First-principles data

The (100) face of In3B2PAs4 in Imm2 (5.7 Å film) was studied in HSE06, where its theoretical band-gap energy equals 0.0 eV. Within r2SCAN, cerium iridium hydride (CeIrH4) in C2/c is found to have an E_f of -0.6 eV per atom. The (100) face of barium yttrium fluoride (BaY2F8) in C2/m was studied in r2SCAN, where its surface ionization potential (IP) equals 8.8 eV. Within r2SCAN, NaH2PO4·H2O in Pna21 is found to have a K/μ of 2.07, a P-wave velocity V_P of 5.24 km/s, a speed of sound (transverse waves) of 2.84 km/s, an average sound velocity of 3.17 km/s, a Θ_D of 440 K and a minimum lattice thermal conductivity κ_min of 1.3 W/m-K. Within SevenNet-0 (machine-learned potential), SnAg2S2Te in Cmc21 (remark: without LO-TO splitting) is found to have an ω_max(Γ) of 302 cm-1. dysprosium platinum silicide (DyPtSi) in Pnma was studied in r2SCAN, where its plasma energy equals 4.03 eV, its root-mean-square Fermi velocity equals 5.30 ×10⁵ m/s, its ρλ equals 16.9 ×10⁻¹⁶ Ω m², its lowest Drude plasma frequency equals 3.29 eV, its maximum plasma frequency equals 5.09 eV and its ρλ product along the best axis equals 10.4 ×10⁻¹⁶ Ω m². Within r2SCAN, a neutral Sc interstitial in MgY3Sc3Se8 in R-3m (30-atom cell) is found to have a largest displacement of a host atom of 0.119 Å. Within r2SCAN, Ca2OTe in P4/nmm is found to have an E above hull of 26 meV atom⁻¹, an E_coh of 4.86 eV per atom, a mass density of 4.05 g/cm³ and a formation energy E_f calculated with spin–orbit coupling (SOC) of -2.541 eV per atom. ZrV2Ga2 in I4/mmm was studied in r2SCAN, where its d ln M/d ln V equals 3.31 and its bulk modulus under hydrostatic loading equals 122 GPa. Within r2SCAN + SOC, Ba2SnSbAs in P21/m (remark: The undoped crystal's own electrons and holes change the coefficient by 10 μV/K or more up to 10¹⁹ per cm³ at 300 K, up to 10²⁰ at 600 K and up to 10²⁰ at 900 K, and the second set's often at heavier doping and lower temperature too. Those values, of which some even have their sign reversed, hang on the gap, and on giving electrons and holes the same relaxation time. r2SCAN usually makes a gap too narrow. HSE06 gives these bands a gap of 0.28 eV) is found to have an undoped Seebeck coefficient along the third-best conducting direction at 600 K of -18 μV K⁻¹ and an undoped Seebeck coefficient along the third-best conducting direction at 900 K of -32 μV K⁻¹. CdC2O2N2H6I2 in P-1 was studied in r2SCAN+rVV10, where its Bader volume averaged over Cd sites equals 17.2 Å³, its Bader volume averaged over C sites equals 7.0 Å³, its Bader volume averaged over O sites equals 17.0 Å³, its Bader volume averaged over N sites equals 17.6 Å³, its Bader volume averaged over H sites equals 4.4 Å³ and its Bader volume averaged over I sites equals 49.0 Å³. Within r2SCAN+rVV10, the 119Sn Mössbauer spectrum of europium tin bromide (EuSnBr4) in R-3m is found to have an average Mössbauer isomer shift (IS) referenced to CaSnO3 or SnO2 of 4.26 mm/s. TiSb3S8 in R-3m (at 300 K) was studied in r2SCAN+rVV10, where its median speed of heat-carrying phonons along the lowest-κ direction equals 1.6 km/s and its median phonon lifetime (heat-carrying modes, minimum-κ direction) equals 62 ps. I41/amd Sn(100) on Fm-3m BaO(100) was studied in r2SCAN+rVV10 (remark: this method failed a lab check: work of separation), where its interfacial work of separation equals 0.63 J m-2. B2PAs in P-4m2 (-1.5% biaxial strain in the (100) plane) was studied in r2SCAN, where its lowest optical phonon frequency at Γ (imaginary shown as negative) equals 259.9 cm-1. Within r2SCAN, Mg8PdAu2 intermetallic in C2/m is found to have a second-order elastic constant C44 of 40.5 GPa, a second-order elastic constant C55 of 17.4 GPa, a second-order elastic constant C66 of 27.1 GPa, a second-order elastic constant C15 of -6.8 GPa, a second-order elastic constant C25 of -0.2 GPa and a second-order elastic constant C35 of 4.1 GPa. Within r2SCAN+rVV10, MgSb2 in Immm is found to have a majority-minus-minority spin polarisation of the current of 0.00 %, an rms Fermi velocity of 8.67 10⁵ m/s, a lowest intraband plasma frequency over all polarization directions of 4.84 eV, a resistivity × mean free path (ρλ) of 16.3 10⁻¹⁶ Ω m², a ρλ along the best axis of 12.6 10⁻¹⁶ Ω m² and a worst-axis ρλ product of 19.5 10⁻¹⁶ Ω m². As-site Er in Al2Ga2As2O9 in Pbam was studied in r2SCAN with HSE06 band edges, where its ZPL energy for hole capture by the -2 charge state equals 4.02 eV, its Franck–Condon shift for hole capture at charge -2 equals 1.56 eV, its mean phonon energy ħω for hole capture at q = -2 equals 45 meV, its lower bound on the Huang–Rhys factor S for hole capture in charge state -2 equals 34.8, its classical energy barrier for hole capture by multiphonon emission at charge -2 equals 0.97 eV and its PL peak position for radiative hole capture by the -2 charge state equals 2.46 eV. CsC6HO4Cl2·2H2O in P21/c was studied in r2SCAN+rVV10, where its principal component of the electric field gradient at the cesium site equals 4.81 ×10²¹ V/m², its EFG asymmetry parameter η at the Cs site equals 0.57, its magnitude of the Cs quadrupole coupling constant equals 0.399 MHz and its frequency of the uppermost Cs NQR line equals 0.083 MHz. The (20-1) face of gallium vanadium oxide (GaVO4) in C2/m (O termination above V and O) was studied in r2SCAN, where its outward relaxation of surface O atoms relative to the slab center equals 0.16 Å. The vacancy-vacancy pair (V_As–V_B) in cubic BAs was studied in HSE06 (remark: v_As–v_B can rearrange into a lower defect; shallow levels aren't counted), where its highest stable charge state equals 1 e and its lowest stable charge state q_min equals -3 e. Within PET-OMat-S (machine-learned potential), HfGaAl intermetallic in Imma (remark: without LO-TO splitting) is found to have an ω_max(Γ) of 443 cm-1. strontium palladium gallium arsenide (Sr2Pd6GaAs) in R-3m was studied in r2SCAN, where its Bader volume averaged over Sr sites equals 20.5 Å³, its Bader volume averaged over Pd sites equals 22.9 Å³, its Bader volume averaged over Ga sites equals 14.7 Å³ and its Bader volume averaged over As sites equals 17.9 Å³. Pd2InGa in P21 was studied in r2SCAN, where its plasma energy equals 4.85 eV, its root-mean-square Fermi velocity equals 7.18 ×10⁵ m/s, its ρλ equals 15.6 ×10⁻¹⁶ Ω m², its lowest Drude plasma frequency equals 4.71 eV, its maximum plasma frequency equals 5.02 eV and its ρλ product along the best axis equals 14.6 ×10⁻¹⁶ Ω m².